| crystal | space group | theory | result |
|---|---|---|---|
| Zr$_{10}$Ge$_{6}$C | P$\bar{3}$1m | DFT-r2SCAN | superconducting gap 0.024 meV; London penetration depth 98 nm; coherence length 1900 nm; Sommerfeld coefficient with phonon enhancement 24 mJ/(K² mol of formula units); states of both spins at Fermi level 0.43 per eV per atom; plasma energy 2.3 eV |
| LaOsGe$_{3}$ | I4mm | PBEsol with spin–orbit coupling | superconducting gap 0.020 meV; London penetration depth 64 nm; coherence length 3700 nm; Sommerfeld coefficient with phonon enhancement 6.6 mJ/(K² mol of formula units); states of both spins at Fermi level 0.41 per eV per atom; plasma energy 3.6 eV |
| Hf$_{2}$N | P$\bar{3}$m1 | DFT-r2SCAN | superconducting gap 0.41 meV; gap spread 54 %; London penetration depth 59 nm; coherence length 130 nm; Sommerfeld coefficient with phonon enhancement 7.8 mJ/(K² mol of formula units); states of both spins at Fermi level 0.69 per eV per atom |
| Zr$_{4}$C$_{2}$SbSe | P$\bar{6}$m2 | PBEsol with spin–orbit coupling | superconducting gap 0.024 meV; London penetration depth 58 nm; coherence length 3500 nm; Sommerfeld coefficient with phonon enhancement 8.7 mJ/(K² mol of formula units); states of both spins at Fermi level 0.34 per eV per atom; plasma energy 4.0 eV |
| ullmannite-type PdSbS | - | PBEsol with spin–orbit coupling | superconducting gap 0.043 meV; London penetration depth 89 nm; coherence length 1100 nm; Sommerfeld coefficient with phonon enhancement 4.9 mJ/(K² mol of formula units); states of both spins at Fermi level 0.50 per eV per atom; plasma energy 2.6 eV |
| Sc$_{2}$In$_{2}$N | R$\bar{3}$m | DFT-r2SCAN | superconducting gap 0.12 meV; gap spread 98 %; London penetration depth 47 nm; coherence length 670 nm; Sommerfeld coefficient with phonon enhancement 9.8 mJ/(K² mol of formula units); states of both spins at Fermi level 0.57 per eV per atom |
| YRh$_{2}$B$_{2}$C | I4/mmm | DFT-r2SCAN | superconducting gap 0.053 meV; London penetration depth 50 nm; coherence length 1500 nm; Sommerfeld coefficient with phonon enhancement 6.7 mJ/(K² mol of formula units); states of both spins at Fermi level 0.34 per eV per atom; plasma energy 4.7 eV |
| ZrTi$_{3}$N$_{4}$ | Cmmm | DFT-r2SCAN | superconducting gap 2.1 meV; gap spread 35 %; London penetration depth 37 nm; coherence length 39 nm; Sommerfeld coefficient with phonon enhancement 14 mJ/(K² mol of formula units); states of both spins at Fermi level 0.41 per eV per atom |
| YHf2N3 | P-3m1 | DFT-r2SCAN | superconducting gap 0.68 meV; gap spread 42 %; London penetration depth 36 nm; coherence length 180 nm; Sommerfeld coefficient with phonon enhancement 5.6 mJ/(K² mol of formula units); states of both spins at Fermi level 0.25 per eV per atom |
| hexagonal Ta$_{2}$N | P$\bar{3}$1m | DFT-r2SCAN | superconducting gap 0.052 meV; London penetration depth 58 nm; coherence length 1500 nm; Sommerfeld coefficient with phonon enhancement 2.9 mJ/(K² mol of formula units); states of both spins at Fermi level 0.29 per eV per atom; plasma energy 4.0 eV |
| YRhGe | Pnma | DFT-r2SCAN | superconducting gap 0.027 meV; London penetration depth 77 nm; coherence length 2300 nm; Sommerfeld coefficient with phonon enhancement 3.8 mJ/(K² mol of formula units); states of both spins at Fermi level 0.39 per eV per atom; plasma energy 3.0 eV |
| PtZn$_{3}$ | I4/mmm | DFT-r2SCAN | superconducting gap 0.015 meV; London penetration depth 34 nm; coherence length 11000 nm; Sommerfeld coefficient with phonon enhancement 2.8 mJ/(K² mol of formula units); states of both spins at Fermi level 0.21 per eV per atom; plasma energy 6.8 eV |
| Y$_{5}$Ge$_{4}$ | Cmce | DFT-r2SCAN | superconducting gap 0.15 meV; gap spread 100 %; London penetration depth 110 nm; coherence length 310 nm; Sommerfeld coefficient with phonon enhancement 13 mJ/(K² mol of formula units); states of both spins at Fermi level 0.40 per eV per atom |
| La2CuSb4 | P-4m2 | DFT-r2SCAN | superconducting gap 0.022 meV; London penetration depth 50 nm; coherence length 5500 nm; Sommerfeld coefficient with phonon enhancement 8.3 mJ/(K² mol of formula units); states of both spins at Fermi level 0.36 per eV per atom; plasma energy 4.6 eV |
| Ba2Bi | I4/mmm | PBEsol with spin–orbit coupling | superconducting gap 0.081 meV; London penetration depth 130 nm; coherence length 480 nm; Sommerfeld coefficient with phonon enhancement 7.2 mJ/(K² mol of formula units); states of both spins at Fermi level 0.67 per eV per atom; plasma energy 1.8 eV |
| Zr$_{2}$ZnN | Cmcm | DFT-r2SCAN | superconducting gap 0.52 meV; gap spread 46 %; London penetration depth 80 nm; coherence length 87 nm; Sommerfeld coefficient with phonon enhancement 7.5 mJ/(K² mol of formula units); states of both spins at Fermi level 0.49 per eV per atom |
| Hf$_{2}$PSe$_{2}$ | R$\bar{3}$m | DFT-r2SCAN | superconducting gap 0.099 meV; London penetration depth 63 nm; coherence length 1000 nm; Sommerfeld coefficient with phonon enhancement 4.4 mJ/(K² mol of formula units); states of both spins at Fermi level 0.25 per eV per atom; plasma energy 3.8 eV |
| SnP$_{3}$ | R$\bar{3}$m | PBEsol with spin–orbit coupling | superconducting gap 0.095 meV; London penetration depth 68 nm; coherence length 910 nm; Sommerfeld coefficient with phonon enhancement 3.6 mJ/(K² mol of formula units); states of both spins at Fermi level 0.26 per eV per atom; plasma energy 3.5 eV |